Computed values

Q: What does r2SCAN give for Al₃Mn (space group I4/mmm)?
A: The magnetic moment is 0.00 μB per formula unit.